{"formula": "Co2Ni2Cu", "sg": "R-3m", "xc": "EAM (force field)", "volume of the unit cell (hexagonal axes, 15 atoms) [Å³]": 167.4}